Calculated properties

Ba5In2Ga (Pbam) was studied in DFT (r2SCAN), where its calculated density equals 4.89 g/cc.
Within r²SCAN+rVV10, melt-quenched amorphous titanium hafnium lutetium oxide (Hf/(Ti+Hf+Lu) = 0.24, Lu/(Ti+Hf+Lu) = 0.14) (remark: a learned potential made the glass) is found to have a mass density (ρ) of 6.26 g/cc.
Within DFT (r2SCAN), cubic Ni32C (Pm-3m) (no spin) is found to have a calculated density of 9.23 g/cc, an atomization energy per atom of 4.62 eV/atom and a D(E_F) of 2.849 per eV per atom.
monoclinic Bi3SeS3 (P2_1/m) was studied in r²SCAN+rVV10, where its calculated density equals 6.76 g/cc.
cubic Co8B (Fm-3m) was studied in DFT (r2SCAN), where its calculated density equals 8.59 g/cc, its ΔE vs. competing phases equals 174 meV per atom, its atomization energy per atom equals 4.78 eV/atom and its D(E_F) equals 0.61 per eV per atom.
yavapaiite-type BaSn(PO4)2 was studied in DFT (r2SCAN), where its calculated density equals 4.34 g/cc, its ΔE vs. competing phases equals -29 meV per atom and its atomization energy per atom equals 5.49 eV/atom. When it is measured, the density is 4.369 g/cm³ (single crystal, 298 K, X-ray density, single-crystal X-ray diffraction).
Within DFT (r2SCAN), tetragonal Fe13Co3 (P4/mmm) is found to have a calculated density of 8.15 g/cc, a ΔE vs. competing phases of 7 meV per atom, an atomization energy per atom of 4.77 eV/atom and a D(E_F) of 0.45 per eV per atom.
Within a learned potential, melt-quenched amorphous aluminum magnesium silicon scandium oxide (Mg/(Al+Mg+Si+Sc) = 0.29, Si/(Al+Mg+Si+Sc) = 0.23, Sc/(Al+Mg+Si+Sc) = 0.16) is found to have a mass density (ρ) of 2.916 g/cc, an atom density of 82.063 atoms/nm³ and a mean cation co-ordination number of 4.627.
Ce4NiSb4 (P-43m) was studied in DFT (r2SCAN), where its calculated density equals 6.72 g/cc, its ΔE vs. competing phases equals 24 meV per atom, its atomization energy per atom equals 4.65 eV/atom and its D(E_F) equals 0.58 per eV per atom.
Within DFT (r2SCAN), monoclinic YAl3O6 (C2/c) is found to have a calculated density of 4.14 g/cc, a ΔE vs. competing phases of 42 meV per atom and an atomization energy per atom of 6.64 eV/atom.
Within r²SCAN+rVV10, melt-quenched amorphous silicon phosphorus oxide (Si0.78P0.22O2.11) (remark: a learned potential made the glass) is found to have a mass density (ρ) of 2.33 g/cc.
Within r²SCAN+rVV10, melt-quenched amorphous Ge-Te-S-Se (30 at.% Te, 19 at.% S and 14 at.% Se, balance Ge) (remark: a learned potential made the glass) is found to have a mass density (ρ) of 4.48 g/cc.
Within DFT (PBEsol), tetragonal TiVPd2Si4 (P4/mmm) is found to have a calculated density of 6.545 g/cc, an average nearest-neighbor distance of 2.577 angstrom, a cell parameter a of 4.082 angstrom, a lattice parameter c of 6.457 angstrom and an average of the 12 shortest interatomic distances from the Pd site of 2.697 angstrom.
Within DFT (r2SCAN), monoclinic BiWO2 (P2/c) is found to have a calculated density of 11.00 g/cc, a ΔE vs. competing phases of 567 meV per atom, an atomization energy per atom of 4.99 eV/atom and a D(E_F) of 0.52 per eV per atom.
rhombohedral CsSe3Cl (R3m) was studied in DFT (PBEsol), where its calculated density equals 3.216 g/cc, its average nearest-neighbor distance equals 2.667 angstrom, its cell parameter a equals 7.286 angstrom, its lattice parameter c equals 13.65 angstrom and its avg. 1NN shell distance (Se site) equals 2.419 angstrom.
Within DFT (r2SCAN), monoclinic Cu2ZrTe3 (C2/m) is found to have a calculated density of 6.54 g/cc and an atomization energy per atom of 3.99 eV/atom.
cubic Mn2In2O7 (Fd-3m) was studied in r²SCAN+U, where its calculated density equals 6.50 g/cc and its ΔE vs. competing phases equals -26 meV per atom.
HfPtS4 (P2/m) was studied in r²SCAN+rVV10, where its calculated density equals 6.742 g/cc, its average nearest-neighbor distance equals 2.440 angstrom, its cell parameter a equals 5.799 angstrom, its b lattice parameter equals 3.593 angstrom, its lattice parameter c equals 5.935 angstrom and its β (conventional cell) equals 91.69 °.
Ti3V2Mn3 (Immm) was studied in DFT (r2SCAN), where its calculated density equals 6.25 g/cc, its ΔE vs. competing phases equals 45 meV per atom, its atomization energy per atom equals 4.24 eV/atom and its D(E_F) equals 0.77 per eV per atom.
Within rVV10, monoclinic ordered Mg1.5Zn0.5CuO3 (Pm) is found to have a calculated density of 4.110 g/cc, an average nearest-neighbor distance of 1.954 angstrom, a cell parameter a of 3.533 angstrom, a b lattice parameter of 4.181 angstrom, a lattice parameter c of 9.886 angstrom and a β (conventional cell) of 90.23 °.
Within r²SCAN+rVV10, melt-quenched amorphous Hf-Ge-O (cation ratio Hf:Ge = 76:24) (remark: a learned potential made the glass) is found to have a mass density (ρ) of 7.956 g/cc, a tensile modulus of 123.515 GPa, a mean number of nearest neighbours around a cation of 5.839, a mean bond distance of 2.050 angstrom and a formation energy of -3.225 eV/atom.
cubic VRh (Pm-3m) was studied in DFT (r2SCAN), where its calculated density equals 9.17 g/cc, its ΔE vs. competing phases equals 145 meV per atom, its atomization energy per atom equals 5.35 eV/atom and its D(E_F) equals 1.08 per eV per atom.
Within hybrid DFT (HSE06), cubic inverse perovskite Ca3GeO (+1.5% uniaxial strain along [001]) is found to have a calculated density of 3.271 g/cc, an average nearest-neighbor distance of 2.556 angstrom, a shortest O–neighbor distance in the first coordination shell of 2.353 angstrom, a first-shell O bond distance (max.) of 2.394 angstrom and an average transverse strain of -0.236 %.
Within optB86b-vdW, Ge2Se3 (P-3m1) is found to have a calculated density of 5.72 g/cc, a ΔE vs. competing phases of 15 meV per atom and a D(E_F) of 0.43 per eV per atom.